DFT results

We ran DFT (PBEsol) on orthorhombic Ag₂HgSnTe₄ (Fmm2) and found that its unit cell volume (32 atoms) is 1048 Å³ and its volume per atom is 32.75 Å³.
We ran r2SCAN meta-GGA on cubic YPo (Fm3̄m) and found that its unit cell volume is 254.5 Å³ and its number of formula units Z is 4.
When VO3 (R-3m) is calculated with r2SCAN meta-GGA, the unit cell volume (hexagonal axes) is 148.3 Å³ and the number of formula units Z is 3.
We ran DFT (PBEsol) on trigonal HgZn₅S₅Se (P3m1) and found that its unit cell volume is 248.6 Å³, its number of atoms in the cell is 12 and its volume per atom is 20.72 Å³.